| Compound | Space group | Method | Result |
|---|---|---|---|
| Sc2CrSbO8 | Cmmm | r2SCAN+U | shear modulus of elasticity 98.3 GPa; Young's modulus (Y) 253 GPa; Poisson's ratio (μ) 0.29; density 4.82 g/cm³; incompressibility K 197 GPa; universal elastic anisotropy index 1.8 |
| Al20Cr2La | Fd-3m, no. 227 | DFT (r2SCAN) | phonon free energy at 50 K 43 meV atom⁻¹; phonon free energy at 100 K 41 meV atom⁻¹; phonon free energy at 200 K 29 meV atom⁻¹; phonon free energy at 298 K 7 meV atom⁻¹; phonon free energy at 600 K -101 meV atom⁻¹; phonon free energy at 1000 K -302 meV atom⁻¹ |